Calculations on Ag2Zn(CO3)2 (R-3) with the study of doping limits (r2SCAN, against HSE06's band edges) yield an n-type doping limit below the conduction band minimum of 1.18 eV, a lowest Fermi level attainable by p-type doping, referenced to the VBM of 0.49 eV and a min(n-type doping limit below CBM, p-type doping limit above VBM) of 0.49 eV.